r2SCAN linear response, mean field gives half-Heusler VNiSb (transition: Curie) a mean-field Curie temperature by linear response of 875 K. PBE linear response, mean field gives TiMn [Pm-3m, No. 221] (transition: Curie) a mean-field Curie temperature by linear response of 533 K. r2SCAN linear response, mean field predicts that NiF3 [R-3, No. 148] (transition: Curie) has a mean-field Curie temperature by linear response of 125 K.